First-principles data

PET-OMAD-S (machine-learned potential) run on WIrO4 (space group Cmmm) finished: unit cell volume (12 atoms) = 131.6 Å³, volume per atom = 10.96 Å³
r²SCAN run on NbV5Rh2 (space group P-4m2) finished: unit cell volume = 112.2 Å³, number of atoms in the cell = 8
r²SCAN run on Sc2CoGa (space group Fm-3m) finished: unit cell volume = 278.9 Å³, number of atoms in the cell = 16
PET-OMAD-S (machine-learned potential) run on HfTa2Nb2C5 (space group Cm) finished: unit cell volume (20 atoms) = 223.9 Å³, volume per atom = 11.20 Å³
AM05 run on Ba2Mg3Ge (space group R-3m) finished: unit cell volume (hexagonal axes, Z = 3) = 523.1 Å³, volume per atom = 29.06 Å³
r²SCAN run on La3Pd7Ge4 (space group C2/m) finished: unit cell volume = 537.9 Å³, number of formula units Z = 2, volume per atom = 19.21 Å³
PET-OMat-S (machine-learned potential) run on rhombohedral LaFeO3 (space group R-3c) finished: unit cell volume (hexagonal axes) = 375.3 Å³, number of formula units Z = 6
PET-OMat-S (machine-learned potential) run on Ga2Al4As3Sb3 (space group Pm) finished: unit cell volume = 321.9 Å³, number of formula units Z = 1
GFN1-xTB (tight binding) run on SnSi3 (space group P3m1) finished: unit cell volume = 96.51 Å³, number of formula units Z = 1
rigid-ion Morse (force field) run on SnGeO4 (space group I4_1md) finished: unit cell volume = 256.5 Å³, number of atoms in the cell = 24
r²SCAN run on BaSrIn2P2 (space group P-3m1) finished: unit cell volume = 176.7 Å³, number of formula units Z = 1
r2SCAN+rVV10 run on Na3Li(C2O4)2 (space group P-1) finished: unit cell volume = 347.8 Å³, number of formula units Z = 2, volume per atom = 10.87 Å³
PBE run on RaAu2 (space group P6/mmm) finished: unit cell volume = 92.28 Å³, number of atoms in the cell = 3
r2SCAN+rVV10 run on HfRhIn5 (space group P4/mmm) finished: unit cell volume (7 atoms) = 148.7 Å³, volume per atom = 21.24 Å³
PBEsol run on RbNbS3 (space group Cmc2_1) finished: unit cell volume = 501.5 Å³, number of formula units Z = 4
r²SCAN run on AgCd3 (space group P-6m2) finished: unit cell volume = 80.28 Å³, number of atoms in the cell = 4